{"formula": "CaB2SnO6", "sg": "R-3", "xc": "PBE", "volume of the unit cell (hexagonal axes, Z = 3) [Å³]": 340.0}
{"formula": "Fr2 Ni1 P2", "sg": "Cmcm, #63", "xc": "r²SCAN+rVV10", "volume of the unit cell (Z = 4) [Å³]": 613.6}
{"formula": "Zr2AuGa", "sg": "P4/mmm", "xc": "PET-OMat-S (machine-learned potential)", "volume of the unit cell (Z = 1) [Å³]": 76.84}
{"formula": "In3B2As5", "sg": "I-4m2", "xc": "PET-MAD-S 1.6 (machine-learned potential)", "volume of the unit cell [Å³]": 434.7, "number of atoms in the cell": 20}
{"formula": "Mo2 Ni1 Si2 V1", "sg": "Pmma, #51", "xc": "SevenNet-0 (machine-learned potential)", "volume of the unit cell [Å³]": 162.6, "number of formula units Z": 2}
{"formula": "ω-Zr", "xc": "revTPSS", "volume of the unit cell [Å³]": 67.75, "number of atoms in the cell": 3}
{"formula": "CuAu-I ordered InGaAs2", "xc": "PBEsol", "volume of the unit cell [Å³]": 101.5, "number of formula units Z": 1, "volume per atom [Å³]": 25.38}
{"formula": "SrZn2O3", "sg": "Immm", "xc": "SevenNet-0 (machine-learned potential)", "volume of the unit cell [Å³]": 153.0, "number of formula units Z": 2}
{"formula": "Cl12 Hg3 Na2 Pb1", "sg": "P2/m, #10", "xc": "HSE06+D3", "volume of the unit cell (Z = 1) [Å³]": 485.1}
{"formula": "O5 Ta2", "sg": "I4/mmm, #139", "xc": "SevenNet-0 (machine-learned potential)", "volume of the unit cell [Å³]": 270.0, "number of atoms in the cell": 14}
{"formula": "Ba1 Cu4 P2", "sg": "R-3m, #166", "xc": "PBEsol", "volume of the unit cell (hexagonal axes, Z = 3) [Å³]": 339.0, "volume per atom [Å³]": 16.14}
{"formula": "RuCu4Au4", "sg": "I4/mmm", "xc": "SevenNet-l3i5 (machine-learned potential)", "remark": "doubtful: it relaxed to a cell whose proportions differ from the given one's by over 8%", "volume of the unit cell (18 atoms) [Å³]": 271.0}
{"formula": "Co1 Ga3 Zr8", "sg": "P422, #89", "xc": "PBEsol", "volume of the unit cell (Z = 1) [Å³]": 230.3}
{"formula": "RuRh2Ga3", "sg": "P4/mmm", "xc": "optPBE-vdW", "volume of the unit cell [Å³]": 84.18, "number of atoms in the cell": 6}
{"formula": "Ga2PCl", "sg": "R-3m", "xc": "PET-OMat-S (machine-learned potential)", "volume of the unit cell (hexagonal axes) [Å³]": 246.6, "number of atoms in the cell": 12, "volume per atom [Å³]": 20.55}
{"formula": "B2 Os2 Si1", "sg": "P6_3/mmc, #194", "xc": "r²SCAN", "volume of the unit cell (10 atoms) [Å³]": 108.5}
{"formula": "Ge1 Si10 Sn1", "sg": "Cm, #8", "xc": "MACE-MPA-0 (machine-learned potential)", "volume of the unit cell [Å³]": 523.2, "number of atoms in the cell": 24, "volume per atom [Å³]": 21.80}
{"formula": "CdZnTe2", "sg": "P3m1", "xc": "PET-OMat-S (machine-learned potential)", "volume of the unit cell [Å³]": 394.8, "number of atoms in the cell": 12}
{"formula": "Ca6AuN3Br2", "sg": "P-3m1", "xc": "r²SCAN", "volume of the unit cell [Å³]": 243.6, "number of formula units Z": 1}
{"formula": "rutile GeO2", "xc": "rigid-ion Morse (force field)", "volume of the unit cell (Z = 2) [Å³]": 56.42}
{"formula": "As1 Au1 Ba1", "sg": "P-6m2, #187", "xc": "PBEsol", "volume of the unit cell (Z = 1) [Å³]": 79.73}
{"formula": "LuTa4Re3Os2", "sg": "R-3m", "xc": "r²SCAN", "volume of the unit cell (hexagonal axes, 120 atoms) [Å³]": 1973}
{"formula": "wurtzite GaP", "sg": "P6_3mc, #186", "xc": "GFN1-xTB (tight binding)", "volume of the unit cell (4 atoms) [Å³]": 90.14}
{"formula": "Cu1 Fe1 S1 Te1", "sg": "I2_12_12_1, #24", "xc": "r²SCAN", "volume of the unit cell [Å³]": 347.4, "number of atoms in the cell": 16, "volume per atom [Å³]": 21.71}
{"formula": "Au10 Ta1 V1", "sg": "Imm2, #44", "xc": "HSE06", "remark": "not the ground state; doubtful", "volume of the unit cell [Å³]": 416.7, "number of atoms in the cell": 24, "volume per atom [Å³]": 17.36}
{"formula": "Ga1 O1 Ti2", "sg": "R3m, #160", "xc": "PBEsol", "volume of the unit cell (hexagonal axes, 12 atoms) [Å³]": 150.2}
{"formula": "Cd1 Hg1 S3 Zn1", "sg": "P3m1, #156", "xc": "Stillinger-Weber (force field)", "volume of the unit cell [Å³]": 138.6, "number of formula units Z": 1}
{"formula": "Ag1 La3 S7 Sn1", "sg": "P6_3, #173", "xc": "HSE06", "volume of the unit cell [Å³]": 571.2, "number of atoms in the cell": 24}
{"formula": "Bi1 O2 Sc2", "sg": "I4/mmm, #139", "xc": "SevenNet-0 (machine-learned potential)", "volume of the unit cell (10 atoms) [Å³]": 179.5}
{"formula": "Ag1 Cu2 Hf3", "sg": "P4/mmm, #123", "xc": "HSE06", "volume of the unit cell [Å³]": 108.0, "number of atoms in the cell": 6}
{"formula": "Ag1 Cd2 In1 Se4", "sg": "I-42m, #121", "xc": "r²SCAN", "volume of the unit cell [Å³]": 455.4, "number of atoms in the cell": 16}
{"formula": "Ga1 In4 P2 Sb3", "sg": "R3m, #160", "xc": "HISS", "volume of the unit cell (hexagonal axes) [Å³]": 878.3, "number of atoms in the cell": 30}